First-principles data

Mn4Pt3Al4 (P4/mmm); DFT (r2SCAN); maximum atomic magnetic moment μ_max: 3.91 Bohr magnetons; magnetisation μ_0M: 0.00 T; magnitude of the spin polarisation of the Fermi-level density of states: 0.00 %; energy of the lowest non-ferromagnetic order relative to the ferromagnetic state: -112.6 meV per magnetic atom
Zr2Te (P-62m); DFT (r2SCAN) (remark: the magnetic order is undecided); maximum atomic magnetic moment μ_max: 0.15 Bohr magnetons; magnetisation μ_0M: 0.06 T; magnitude of the spin polarisation of the Fermi-level density of states: 17 %; energy of the lowest non-ferromagnetic order relative to the ferromagnetic state: 4 meV per magnetic atom
monoclinic CuNa4O3 (#9); r2SCAN+U (remark: the magnetic order is undecided); maximum atomic magnetic moment μ_max: 0.59 Bohr magnetons; magnetisation μ_0M: 0.10 T; energy of the lowest non-ferromagnetic order relative to the ferromagnetic state: 0.0 meV per magnetic atom
cubic YGd3O6 (#206); DFT (r2SCAN); maximum atomic magnetic moment μ_max: 6.85 Bohr magnetons; magnetisation μ_0M: 0.00 T; energy of the lowest non-ferromagnetic order relative to the ferromagnetic state: -5 meV per magnetic atom